DFT results

Calculations on monoclinic Bi2IBr (space group C2/m, #12) with r2SCAN+D4 yield a ΔE_f of -0.44 eV atom⁻¹.
With HSE06+D3, we obtain for Te2BrCl (space group C2/m) a ΔE_f of -0.31 eV atom⁻¹.
With r2SCAN+rVV10, we obtain for triclinic CuNbI6 (space group P-1, #2) a ΔE_f of -0.43 eV atom⁻¹.
With r2SCAN, we obtain for orthorhombic Li3Pd3InGaGe4 (space group Pbam, #55) a ΔE_f of -0.41 eV atom⁻¹.
With r2SCAN+rVV10, we obtain for orthorhombic Cs4TaP3 (space group Immm, #71) a ΔE_f of -0.49 eV atom⁻¹.
Calculations on hexagonal NbCoP (space group P6_3/mmc, #194) with r2SCAN yield a ΔE_f of -0.66 eV atom⁻¹.
With PET-OMat-S (machine-learned potential), we obtain for rhombohedral Mg3S2 (space group R32, #155) a ΔE_f of -0.66 eV atom⁻¹.
Calculations on cubic IrAsSe (space group P2_13, #198) with r2SCAN+rVV10 yield a ΔE_f of -0.62 eV atom⁻¹.
With r2SCAN+U, we obtain for rhombohedral NiCoTi2O6 (space group R3, #146) a ΔE_f of -2.48 eV atom⁻¹.
With PET-OMat-S (machine-learned potential), we obtain for Cs2AgSbCl6 double perovskite a ΔE_f of -1.47 eV atom⁻¹.
With r2SCAN+rVV10, we obtain for tetragonal TlPbSeCl (space group P4/mmm, #123) a ΔE_f of -0.82 eV atom⁻¹.
With r2SCAN, we obtain for rhombohedral MgH3SCl3 (space group R3m, #160) a ΔE_f of -0.99 eV atom⁻¹.
Calculations on monoclinic Ba2B5O9Cl (space group Cc, #9) with r2SCAN yield a ΔE_f of -2.84 eV atom⁻¹.
With r2SCAN, we obtain for KFeF4 (space group R-3m) a ΔE_f of -2.75 eV atom⁻¹.
Calculations on trigonal Ba3MgTi2O8 (space group P-3m1, #164) with r2SCANh yield a ΔE_f of -3.28 eV atom⁻¹.
With r2SCAN+rVV10, we obtain for Ca2SbTeI5 (space group C2/m) a ΔE_f of -1.31 eV atom⁻¹.